Computed values

Calculations on AgZnInSe3 in Cm with r2SCAN+rVV10 yield a lightest principal electron mass of 0.08 m0, an electron effective mass in the heaviest direction of 0.10 m0, an energy of the next band above the CBM at the same k-point, relative to the CBM of 2.37 eV, a minimum energy separation to the next conduction band for states near the CBM of 2.27 eV, a magnitude of the exchange splitting of the conduction band edge of 0.00 eV and a smallest principal effective mass of holes of 0.26 m0.